Calculated properties

C20H22O6 (C2) | r2SCAN+rVV10 | energy above the convex hull: 214 meV per atom | E_coh per atom: 4.89 eV atom⁻¹ | ρ: 1.48 g cm⁻³